Simulation summary

Calculations on orthorhombic Mg$_6$TaO$_8$ in Cmme with r2SCAN yield a modulus of rigidity (G) of 93 GPa and a modulus of elasticity of 234 GPa.
Calculations on HfAl4C4 in R-3m (temperature: 300) with HSE06 yield a lattice thermal conductivity along the c axis at 300 K (BTE, HSE06) of 9.74 W m⁻¹ K⁻¹.
Calculations on a (001)-oriented surface of triclinic SrCaCu(PO$_4$)$_2$ in P$\bar{1}$ (Sr-terminated, with 2 O beneath, from the bulk band edges) with r2SCAN yield a surface electron affinity (EA) of 3.50 eV.
With r2SCAN, we obtain for monoclinic Zr$_2$Sb in C2/m a volume-normalized absorption cross section of a small nanosphere in water (400–700 nm) of 15 μm²/μm³ and a volume-normalized absorption cross section of a small nanosphere in water (700–1350 nm) of 6.1 μm²/μm³.
With r2SCAN, we obtain for the Ba 3d XPS peak of hexagonal BaSi$_4$O$_9$ in P$\bar{6}$c2 (reference: barium, in space group 229) a BE relative to the VBM of 778.82 eV, a binding energy shift ΔE$_B$ of -1.68 eV, an initial-state shift of -4.17 eV and a final-state part of the XPS binding energy shift of 2.50 eV.
Calculations on orthorhombic BaZn$_2$Bi$_2$ in Pnma with r2SCAN+rVV10 yield a d$_{NN}$(Zn–Bi) of 2.73 Å and a d$_{NN}$(Ba–Bi) of 3.56 Å.
Calculations on a Se vacancy in monoclinic Bi$_2$O$_2$Se in C2/c (in the growth that favours it most) with r2SCAN+rVV10 with HSE06 band edges (remark: further charges may be stable; From another starting structure this defect rearranged the whole cell, so a lower form exists, its energies are upper limits, and its levels may be wrong) yield a defect formation energy at mid-gap of -0.13 eV.
With r2SCAN+rVV10, we obtain for tetragonal Sr$_6$Bi$_3$O$_2$ in I4/mmm (remark: metallic, and in good metals electrons carry most of the heat) a Pugh ratio (K/G) of 2.27, a P-wave velocity V$_P$ of 3.37 km s⁻¹, a S-wave velocity V$_S$ of 1.78 km s⁻¹, a mean sound speed of 1.98 km s⁻¹, a θ$_{Debye}$ of 189 K and a glass limit of κ$_{lat}$ of 0.39 W m⁻¹ K⁻¹.
Calculations on orthorhombic CsNiPdF$_5$ in Imma with r2SCAN+U yield a net spin moment of 0.00 Bohr magnetons per atom.
With PBEsol, we obtain for NbTiW4CN5 in Pm a DOS within ~0.4 eV of E$_F$ of 0.307 states/eV per atom.
Calculations on NiAs-type CoSe with r2SCAN yield a volume-normalized absorption cross section of a small nanosphere in water (400–700 nm) of 31 μm²/μm³ and a volume-normalized absorption cross section of a small nanosphere in water (700–1350 nm) of 8.2 μm²/μm³.
Calculations on TaS2 in R-3m with r2SCAN+rVV10 yield a Re(ε) at 633 nm of -1.2 and an imaginary part of the dielectric function at 633 nm of 8.0.
With r2SCAN+rVV10 shifted to the HSE06 gap, we obtain for cubic LiY$_5$Se$_8$ in F$\bar{4}$3m an optical absorption edge at 10 μm⁻¹ (direct transitions only) of 3.43 eV, a direct absorption coefficient at 589 nm of 0.00 per μm and an ideal solar cell efficiency for a 0.5 μm thick absorber with direct absorption only of 3.2 %.
With HSE06 with spin–orbit coupling, we obtain for hole transport in orthorhombic Y$_3$NbO$_7$ in C222$_1$ a peak τ-scaled power factor σS²/τ at 300 K under the constraint abs(S) ≥ 100 μV K⁻¹ of 6.2 ×10¹⁰ W/(m K² s).
Calculations on monoclinic NiCuAl$_4$ in C2/m with BEEF-vdW yield a DOS within ~0.2 eV of E$_F$ of 0.413 states/eV per atom.
Calculations on Cs2AgBiCl6 double perovskite in Fm-3m with r2SCAN+rVV10 yield a calculated lowest direct bandgap including spin-orbit interaction of 2.17 eV.
Calculations on monoclinic C$_{14}$H$_{11}$Cl$_2$N in P2$_1$ with r2SCAN+rVV10 yield a conduction-band effective mass of 4.40 mₑ.
With r2SCAN, we obtain for Y substituting for La in La–Hf–O glass (18.2 at.% La, 18.2 at.% Hf and 63.6 at.% O) (mean over sites, Fermi level at the valence band's top, against hcp Y and double hcp La) (remark: the same calculation in HSE06 failed its lab check; a learned potential made the glass) an E$_{form}$ for charge state +1 of -0.26 eV, an E$_{form}$ for charge state 0 of -0.11 eV and an E$_{form}$ for charge state -1 of 3.80 eV.
With r2SCAN, we obtain for orthorhombic KTlS$_3$ in Cmc2$_1$ (+3.38% shear strain between [001] and [010]) a total energy per atom referenced to zero strain of 0.816 meV atom⁻¹ and a shear stress τ of 0.286 GPa.
With r2SCAN, we obtain for orthorhombic Sr$_3$MnO$_4$ in Pca2$_1$ an atomic volume of 16.1 Å³ per atom.
With r2SCAN, we obtain for monoclinic KAsOF$_4$ in P2$_1$/c an electron density-of-states effective mass of 0.84 mₑ, an effective density of states at the conduction band edge at 300 K of 1.9e+19 cm⁻³, an energy separation to the next conduction band of 0.37 eV, a hole eff. mass of 15 mₑ, a DOS effective mass m*$_{DOS}$ (holes) of 13 mₑ and an effective density of states in the valence band at 300 K of 1.2e+21 cm⁻³.
Calculations on orthorhombic Ho$_3$Cu$_4$Sn$_4$ in Immm with r2SCAN yield a nearest-neighbour Cu–Cu distance of 2.59 Å, a d$_{NN}$(Cu–Sn) of 2.60 Å and a d$_{NN}$(Ho–Sn) of 3.02 Å.
Calculations on cubic NiAl(110)/cubic GaSb(110) with r2SCAN+rVV10 (remark: this method failed a lab check: work of separation) yield a separation work of 1.39 J m⁻².
Calculations on cubic HfTi$_7$N$_8$ in Fm$\bar{3}$m with PBEsol with spin–orbit coupling yield a superconducting gap Δ of 1.5 meV, a relative width of the superconducting gap distribution of 40 %, a λ$_L$ of 36 nm, a SC coherence length (ξ) of 54 nm, a renormalized Sommerfeld coefficient γ$_0$(1 + λ$_{ep}$) of 26 mJ/(K² mol of formula units) and an electronic density of states N(E$_F$) for both spin directions of 0.40 per eV per atom.
Calculations on orthorhombic NaPa$_2$UO$_8$ in F222 with r2SCAN yield a zz component of the Na electric-field-gradient tensor in its principal axis system of -0.032 ×10²¹ V/m², an asymmetry parameter of the electric field gradient at Na of 0.04, a magnitude of C$_Q$(Na) of 0.081 MHz and a frequency of the uppermost Na NQR line of 0.041 MHz.
With r2SCAN with HSE06 band edges, we obtain for an O vacancy in orthorhombic Sc$_2$Mo$_3$O$_{12}$ (site 8d at 0.24 0.32 0.49) (remark: further charges may be stable) a (+/2+) defect level above the top of the valence band of 3.51 eV, a (+/2+) defect level below the bottom of the conduction band of 1.63 eV, a (0/+) defect level above the top of the valence band of 3.98 eV and a (0/+) defect level below the bottom of the conduction band of 1.16 eV.
With r2SCAN+rVV10, we obtain for trigonal HfTeS in P3m1 a barrier height for layer gliding of 2.12 meV/Å² and an energy barrier for interlayer sliding at the more resistant gap if two exist of 2.12 meV/Å².
With r2SCAN, we obtain for orthorhombic Pd$_3$Pt$_2$Cu$_3$ in Immm a maximum ρλ over the transport axes of 11.4 ×10⁻¹⁶ Ω m².
Calculations on orthorhombic Ti$_3$BBi in Cmcm with r2SCAN yield an average Bader volume of Ti of 12.0 Å3, an average Bader volume of B of 16.6 Å3 and an average Bader volume of Bi of 30.9 Å3.
Calculations on C8H15ClN4O3 in P-1 with r2SCAN+rVV10 yield a zz component of the Cl electric-field-gradient tensor in its principal axis system of -1.32 ×10²¹ V/m², an asymmetry parameter of the electric field gradient at Cl of 0.52, a magnitude of C$_Q$(Cl) of 2.61 MHz and a frequency of the uppermost Cl NQR line of 1.36 MHz.
Calculations on cubic Dy$_3$S$_4$ in I$\bar{4}$3d with r2SCAN yield a density of states at the Fermi energy of 0.60 per eV per atom.
With r2SCAN, we obtain for rhombohedral Ag$_6$Zn$_{12}$Al in R$\bar{3}$ an energy width ΔE of the hyperbolic window of 0.00 eV and an average imaginary part of the interband relative permittivity (800–2500 nm) of 76.